First-principles data

formula	symmetry	case	method	remark	result
zincblende gallium arsenide	No. 216	B incorporated on the Ga sublattice adjacent to Si incorporated on the As sublattice (BGa–SiAs)	HSE06 hybrid DFT	B_Ga–Si_As(-1) can rearrange into a lower defect	magnetic moment (q = -1) 0 μ_B
MoW3Ge2Si6	No. 6	+1% uniaxial strain along [010]	r2SCAN meta-GGA	-	density of states N(E) averaged over approximately E_F ± 0.4 eV 0.123 states/eV per atom; energy relative to the unstrained structure 1.716 meV/atom; uniaxial stress (+ tensile, − compressive) 4.164 GPa
MoVB3	No. 38	1 + 1 superlattice	MACE-MPA-0 (machine-learned potential)	-	Θ_D (elastic) 915.2 K
Pt3TeSSe4	P3m1	+2% biaxial strain in the (0001) plane	r2SCAN+D3(BJ)	-	lattice strain Δd/d_0 of the (0001) planes -4.356 %